Task: estimate the r2SCAN result for Al5Au2Sr (space group Immm).
Answer: rms Fermi velocity 0.82 ×10⁶ m/s, electron–phonon coupling-weighted log-average phonon energy ħω_log 17 meV, Allen–Dynes root-mean-square phonon frequency ω2 22 meV, electron-phonon coupling constant λ times mean square phonon energy 170 meV², phonon energy at which the cumulative electron-phonon coupling λ(ω) reaches half its total 19 meV and ħω_max 51 meV

Task: estimate the r2SCAN result for BaPdAs (space group P-6m2).
Answer: rms Fermi velocity 0.63 ×10⁶ m/s, electron–phonon coupling-weighted log-average phonon energy ħω_log 10 meV, Allen–Dynes root-mean-square phonon frequency ω2 12 meV, electron-phonon coupling constant λ times mean square phonon energy 77 meV², phonon energy at which the cumulative electron-phonon coupling λ(ω) reaches half its total 9.7 meV and ħω_max 25 meV

Task: estimate the r2SCAN result for CaPd2Si2 (space group I4/mmm).
Answer: rms Fermi velocity 0.61 ×10⁶ m/s, electron–phonon coupling-weighted log-average phonon energy ħω_log 17 meV, Allen–Dynes root-mean-square phonon frequency ω2 24 meV, electron-phonon coupling constant λ times mean square phonon energy 270 meV², phonon energy at which the cumulative electron-phonon coupling λ(ω) reaches half its total 15 meV and ħω_max 47 meV

Q: What does r2SCAN give for Ga2LiPt (space group Fm-3m)?
A: The rms Fermi velocity is 1.17 ×10⁶ m/s, the electron–phonon coupling-weighted log-average phonon energy ħω_log is 11 meV, the Allen–Dynes root-mean-square phonon frequency ω2 is 16 meV, the electron-phonon coupling constant λ times mean square phonon energy is 130 meV², the phonon energy at which the cumulative electron-phonon coupling λ(ω) reaches half its total is 10 meV and the ħω_max is 46 meV.

Task: estimate the r2SCAN result for Ni2Sc2Sn (space group P4/mbm).
Answer: rms Fermi velocity 0.41 ×10⁶ m/s, electron–phonon coupling-weighted log-average phonon energy ħω_log 16 meV, Allen–Dynes root-mean-square phonon frequency ω2 19 meV, electron-phonon coupling constant λ times mean square phonon energy 160 meV², phonon energy at which the cumulative electron-phonon coupling λ(ω) reaches half its total 16 meV and ħω_max 32 meV

Q: What does r2SCAN give for ThPd2Ge2 (space group I4/mmm)?
A: The rms Fermi velocity is 0.66 ×10⁶ m/s, the electron–phonon coupling-weighted log-average phonon energy ħω_log is 10 meV, the Allen–Dynes root-mean-square phonon frequency ω2 is 13 meV, the electron-phonon coupling constant λ times mean square phonon energy is 84 meV², the phonon energy at which the cumulative electron-phonon coupling λ(ω) reaches half its total is 9.0 meV and the ħω_max is 32 meV.